First-principles data

CePt2RhB (space group P4/mmm) / GGA-PBEsol / volume of the conventional unit cell (Z = 1) 78.58 Å³
MoWPt2 (space group C2/m) / EAM (force field) / volume of the conventional unit cell 261.8 Å³ / number of formula units Z 4 / volume per atom 16.36 Å³
LaRhAs (space group I41md) / GGA-PBE / volume of the conventional unit cell 267.1 Å³ / number of atoms in the cell 12
antifluorite dipotassium oxide / r²SCAN / volume of the conventional unit cell 258.0 Å³ / number of atoms in the cell 12
LiTl (space group Pm-3m) / r²SCAN / volume of the conventional unit cell (2 atoms) 41.03 Å³
Pd4As (space group P-421c) / r²SCAN / volume of the conventional unit cell (10 atoms) 154.8 Å³
boron suboxide (space group R-3m) / PBE0 / volume of the conventional unit cell (hexagonal axes) 304.9 Å³ / number of atoms in the cell 42 / volume per atom 7.260 Å³
CsTl4Bi2 (space group Cmmm) / r2SCAN+rVV10 / volume of the conventional unit cell (Z = 2) 506.0 Å³
6H-Ba3ZnSb2O9 / DFT-LDA / volume of the conventional unit cell 411.9 Å³ / number of formula units Z 2
Hf5Se4 (space group I4/m) / PET-MAD-S 1.6 (machine-learned potential) / volume of the conventional unit cell (18 atoms) 381.3 Å³
Na2AgInSe2 (space group P-6m2) / TM / volume of the conventional unit cell (6 atoms) 135.4 Å³
Mn3Fe2O4F4 (space group R3m) / r2SCAN+U / volume of the conventional unit cell (hexagonal axes, 39 atoms) 494.1 Å³
SnSi4C (space group Cm) / B3LYP / volume of the conventional unit cell 230.6 Å³ / number of formula units Z 2
Li2Ga3AlAs2Te4 (space group P-4m2) / r2SCAN+rVV10 / volume of the conventional unit cell (12 atoms) 321.2 Å³
Nb2FeCo3 (space group P63/mmc) / r²SCAN / volume of the conventional unit cell 158.7 Å³ / number of formula units Z 2 / volume per atom 13.22 Å³
Au3InSb (space group P-6m2) / vdW-DF3-opt1 / volume of the conventional unit cell (5 atoms) 110.4 Å³ / volume per atom 22.08 Å³